Simulation summary

Crystal & Space group & Theory & Result \\
\hline
AlAg$_{4}$Mg$_{3}$ & I4/mmm & r2SCAN & d$_{NN}$(Ag–Al) 2.79 Å; d$_{NN}$(Mg–Ag) 2.79 Å \\
NH$_{4}$CdCl$_{3}$ & Pnma & r²SCAN+rVV10 & d$_{NN}$(N–H) 1.02 Å; d$_{NN}$(H–Cl) 2.26 Å; d$_{NN}$(Cd–Cl) 2.54 Å \\
orthorhombic Ba$_{2}$SiP$_{4}$ & - & r²SCAN+rVV10 & distance between nearest phosphorus atoms 2.19 Å; d$_{NN}$(Si–P) 2.24 Å; d$_{NN}$(Ba–P) 3.12 Å \\
Al$_{3}$ZnHf$_{2}$ & P6$_{3}$/mmc & r2SCAN & distance between nearest aluminum atoms 2.56 Å; d$_{NN}$(Zn–Al) 2.62 Å; d$_{NN}$(Hf–Al) 3.04 Å \\